crystal & space group & system & expt. & functional & result \\
\hline
LiOsGa2 & Fm-3m & - & - & r2SCAN meta-GGA & calculated density 10.21 g/cm^3; cohesive energy (E_coh) 4.04 eV per atom; DOS at the Fermi level 0.36 per eV per atom \\
cubic perovskite PrAlO3 & - & no spin & - & DFT (PBE) & calculated density 6.56 g/cm^3 \\
Ni2NbIn & Fm-3m & - & - & r2SCAN meta-GGA & calculated density 9.33 g/cm^3; cohesive energy (E_coh) 4.74 eV per atom; DOS at the Fermi level 0.54 per eV per atom \\
YPaBr8 & P2/c & - & - & r2SCAN+rVV10 & calculated density 4.56 g/cm^3; ΔE vs. competing phases 1 meV atom⁻¹; cohesive energy (E_coh) 4.09 eV per atom \\
BaNiF4 & Cmc2_1, #36 & - & - & r2SCAN+U & calculated density 5.16 g/cm^3; ΔE vs. competing phases 2 meV atom⁻¹ \\
CeIr2Sn2 & P4/nmm, #129 & - & - & r2SCAN meta-GGA & calculated density 11.71 g/cm^3; cohesive energy (E_coh) 5.58 eV per atom; DOS at the Fermi level 0.56 per eV per atom \\
MgNb2O4 & Cm, #8 & - & - & r2SCAN meta-GGA & calculated density 5.80 g/cm^3; cohesive energy (E_coh) 6.41 eV per atom \\
RbPb4Bi3 & R-3m, #166 & - & - & r2SCAN meta-GGA & calculated density 8.85 g/cm^3; ΔE vs. competing phases 73 meV atom⁻¹; cohesive energy (E_coh) 2.43 eV per atom; DOS at the Fermi level 0.58 per eV per atom \\
Sr2ZrCl8 & P-1 & - & - & r2SCAN meta-GGA & calculated density 2.83 g/cm^3; ΔE vs. competing phases 29 meV atom⁻¹; cohesive energy (E_coh) 4.27 eV per atom \\
CsTlCd2Cl6 & P-6m2, #187 & - & - & r2SCAN meta-GGA & calculated density 4.38 g/cm^3; ΔE vs. competing phases 33 meV atom⁻¹; cohesive energy (E_coh) 2.80 eV per atom \\
CsAgTe & Cmcm, #63 & - & - & r2SCAN meta-GGA & calculated density 4.74 g/cm^3; ΔE vs. competing phases 28 meV atom⁻¹; cohesive energy (E_coh) 2.67 eV per atom \\
LiCdVO4 & Cmcm, #63 & - & - & r2SCAN meta-GGA & calculated density 4.53 g/cm^3; ΔE vs. competing phases -10 meV atom⁻¹; cohesive energy (E_coh) 4.91 eV per atom \\
NiAl3 & Fm-3m, #225 & - & NiAl3 (ε, Pnma): density 3.95 g/cm³ & r2SCAN meta-GGA & calculated density 4.20 g/cm^3; cohesive energy (E_coh) 3.93 eV per atom; DOS at the Fermi level 0.52 per eV per atom \\
Ti2ZnH2 & I4/mmm, #139 & - & - & rev-vdW-DF2 & calculated density 5.22 g/cm^3; ΔE vs. competing phases 27 meV atom⁻¹; DOS at the Fermi level 0.66 per eV per atom \\
LaMgIrIn3 & Cmcm, #63 & - & - & r2SCAN meta-GGA & calculated density 8.14 g/cm^3; ΔE vs. competing phases 37 meV atom⁻¹; cohesive energy (E_coh) 3.84 eV per atom; DOS at the Fermi level 0.41 per eV per atom \\
K2BC3N3 & Fdd2, #43 & - & K2BC3N3 (orthorhombic): density 1.749 g/cm³ (150 K, calculated from X-ray cell) & r2SCAN+rVV10 & calculated density 1.78 g/cm^3; ΔE vs. competing phases 362 meV atom⁻¹; cohesive energy (E_coh) 5.38 eV per atom \\
ZrNi3 & P6_3/mmc, #194 & - & - & DFT (PBE) & calculated density 8.42 g/cm^3; ΔE vs. competing phases -34 meV atom⁻¹; cohesive energy (E_coh) 5.60 eV per atom; DOS at the Fermi level 0.20 per eV per atom \\
BeHgS2 & P-4m2 & - & - & DFT (PBEsol) & calculated density 5.943 g/cm^3; mean NN distance 2.237 Å; average distance d_avg from Hg to the 4 nearest atoms 2.523 Å; average distance d_avg from Be to the 4 nearest atoms 2.141 Å \\
K2BeZnAs2 & Pmmn, #59 & - & - & r2SCAN+rVV10 & calculated density 3.48 g/cm^3; ΔE vs. competing phases 17 meV atom⁻¹; cohesive energy (E_coh) 2.81 eV per atom \\
Sr3CdBr8 & R-3m, #166 & - & - & vdW-DF3-opt2 & calculated density 4.12 g/cm^3; ΔE vs. competing phases 72 meV atom⁻¹ \\
WRhB & Pnma, #62 & - & - & DFT (PBE) & calculated density 13.95 g/cm^3; ΔE vs. competing phases 79 meV atom⁻¹; cohesive energy (E_coh) 7.06 eV per atom; DOS at the Fermi level 0.28 per eV per atom \\
Ti2FeRe & P4/mmm, #123 & - & - & DFT (PBEsol) & calculated density 10.26 g/cm^3; mean NN distance 2.609 Å; average distance d_avg from Re to the 8 nearest atoms 2.609 Å; average distance d_avg from Fe to the 8 nearest atoms 2.609 Å \\
TaNbCr4 & F-43m, #216 & - & - & r2SCAN meta-GGA & calculated density 9.73 g/cm^3; ΔE vs. competing phases 105 meV atom⁻¹; cohesive energy (E_coh) 4.62 eV per atom; DOS at the Fermi level 0.89 per eV per atom \\
Na2ZnSiO4 & Pc & - & density 3.4 g/cm³ (single crystal) & r2SCAN meta-GGA & calculated density 3.39 g/cm^3; ΔE vs. competing phases -19 meV atom⁻¹; cohesive energy (E_coh) 4.80 eV per atom \\